First-principles data

compound & space group & functional & result \\
\hline
huntite-type ErAl3B4O12 & - & PBEsol, with HSE06's band energies & percentage of n-type resistivity due to acoustic-phonon scattering, rounded to the nearest 5% 10 %; τm (electrons) 5 fs; electron mobility along the highest-mobility axis (full matrix elements) 6 cm²/Vs; absolute value of the Seebeck coefficient S at n = 10¹⁸ cm⁻³ (n-type, same model) 620 μV K⁻¹; m*_DOS (electrons, HSE06 bands) 3.99 m_0; acoustic-phonon contribution to the hole resistivity, to the nearest 5% 5 % \\
chalcopyrite MgSnAs2 & I-42d & PBEsol, with HSE06's band energies & percentage of n-type resistivity due to acoustic-phonon scattering, rounded to the nearest 5% 0.00 %; τm (electrons) 240 fs; electron mobility along the highest-mobility axis (full matrix elements) 4100 cm²/Vs; absolute value of the Seebeck coefficient S at n = 10¹⁸ cm⁻³ (n-type, same model) 170 μV K⁻¹; m*_DOS (electrons, HSE06 bands) 0.09 m_0; ab-plane electron mobility μe for tetragonal, trigonal or hexagonal symmetry 4100 cm²/Vs \\
zinc-blende AlAs & F-43m & PBEsol, with HSE06's band energies & percentage of n-type resistivity due to acoustic-phonon scattering, rounded to the nearest 5% 15 %; τm (electrons) 93 fs; electron mobility along the highest-mobility axis (full matrix elements) 500 cm²/Vs; absolute value of the Seebeck coefficient S at n = 10¹⁸ cm⁻³ (n-type, same model) 390 μV K⁻¹; m*_DOS (electrons, HSE06 bands) 0.74 m_0; acoustic-phonon contribution to the hole resistivity, to the nearest 5% 25 % \\
AlNa3As2 & Ibam & PBEsol, with HSE06's band energies & percentage of n-type resistivity due to acoustic-phonon scattering, rounded to the nearest 5% 0.00 %; τm (electrons) 31 fs; electron mobility along the highest-mobility axis (full matrix elements) 330 cm²/Vs; absolute value of the Seebeck coefficient S at n = 10¹⁸ cm⁻³ (n-type, same model) 260 μV K⁻¹; m*_DOS (electrons, HSE06 bands) 0.17 m_0; weighted electron mobility μ(m*_DOS/me)^(3/2) 22 cm²/Vs \\